Calculated properties

Compound, Symmetry, Theory, Result
LiSrLa3MnO8, "Amm2, #38", r2SCAN+U, "c-axis hole mass mh,c 1.7 m_e; effective mass of holes in the b direction 4.2 m_e; hole effective mass along the a axis 5.8 m_e"
C26H20N4O18Tb2, "P-1, #2", r2SCAN+rVV10, hole effective mass along a direction 9° from [011] 19 m_e; hole effective mass along a direction 5° from [110] 43 m_e
Ba2Pt3O8, R-3m, r²SCAN, "effective mass of holes in the a–b plane 2.2 m_e; c-axis hole mass mh,c 1.0 m_e"
Y2AgAuO4, P-6m2, r²SCAN, effective mass of holes in the a–b plane 0.89 m_e
CsCuNpTe3, "Cmcm, #63", r2SCAN+rVV10, "hole effective mass along the a axis 0.66 m_e; c-axis hole mass mh,c 2.5 m_e; effective mass of holes in the b direction 20 m_e"
Li2CdSiO4, "Pmn21, #31", r²SCAN, "c-axis hole mass mh,c 1.2 m_e; hole effective mass along the a axis 4.0 m_e; effective mass of holes in the b direction 16 m_e"
C4H4ON2S, "P-1, #2", r2SCAN+rVV10, hole effective mass along a direction 23° from [1−11] 2.6 m_e; hole effective mass along a direction 8° from [011] 6.8 m_e; hole effective mass along a direction 26° from [110] 9.2 m_e
Ba2Cu2US5, C2/m, r²SCAN, effective mass of holes in the b direction 0.81 m_e; effective hole mass along a direction 2° from the a axis 6.6 m_e
KLiPtCl6, "P312, #149", r2SCAN+rVV10, "effective mass of holes in the a–b plane 7.0 m_e; c-axis hole mass mh,c 3.9 m_e"
Ca2HfTiO6, "P21/c, #14", r²SCAN, hole eff. mass (4° from ab-plane normal) 1.2 m_e; effective mass of holes in the b direction 2.9 m_e; effective hole mass along a direction 4° from the a axis 3.1 m_e
Na2Ti(BO3)2, "C2/m, #12", r²SCAN, effective mass of holes in the b direction 1.5 m_e; effective hole mass along a direction 6° from the a axis 2.1 m_e; hole eff. mass (6° from ab-plane normal) 17 m_e
Ag5Bi2F12, C2/m, r²SCAN, hole effective mass along a direction 11° from [10−1] 3.0 m_e; effective mass of holes in the b direction 4.8 m_e; hole effective mass along a direction 4° from [101] 16 m_e
NaZnFe2(PO4)3, "P212121, #19", r2SCAN+U, "hole effective mass along the a axis 13 m_e; effective mass of holes in the b direction 18 m_e; c-axis hole mass mh,c 35 m_e"
KNpH2Br8, "P-1, #2", r2SCAN+rVV10, hole effective mass along a direction 2° from [111] 23 m_e
α-Zn3P2, P42/nmc, r²SCAN, "effective mass of holes in the a–b plane 0.43 m_e; c-axis hole mass mh,c 0.42 m_e"
Ba3GaBi3, "Cmce, #64", r2SCAN+rVV10, "c-axis hole mass mh,c 0.23 m_e; effective mass of holes in the b direction 0.54 m_e; hole effective mass along the a axis 0.95 m_e"
CrPSe3, "P-1, #2", r2SCAN+rVV10, hole effective mass along a direction 7° from [01−1] 0.96 m_e; hole mass 20° off the bc-plane normal 3.8 m_e; hole effective mass along a direction 15° from [111] 9.8 m_e
Li3V2O2(PO4)2, P-1, r2SCAN+U, "c-axis hole mass mh,c 0.60 m_e; hole mass 15° off the bc-plane normal 16 m_e"
Y3GaTe6, "Cmc21, #36", r2SCAN+rVV10, "hole effective mass along the a axis 0.19 m_e; c-axis hole mass mh,c 0.84 m_e; effective mass of holes in the b direction 32 m_e"
C17H19N, "P-1, #2", r2SCAN+rVV10, effective hole mass along a direction 5° from the a axis 4.3 m_e; hole effective mass along a direction 12° from [01−1] 9.6 m_e
AcScNpO6, "P-31c, #163", r²SCAN, "c-axis hole mass mh,c 38 m_e"
Mn4OF8, "Cc, #9", r2SCAN+U, m*h (∥ [101]) 8.9 m_e; effective mass of holes in the b direction 23 m_e
Sr2La2MgMnO8, C2/m, r2SCAN+U, hole effective mass along the a axis 1.1 m_e; effective mass of holes in the b direction 7.2 m_e
NaPbMgCl6, "P-31c, #163", r2SCAN+rVV10, "effective mass of holes in the a–b plane 6.3 m_e; c-axis hole mass mh,c 32 m_e"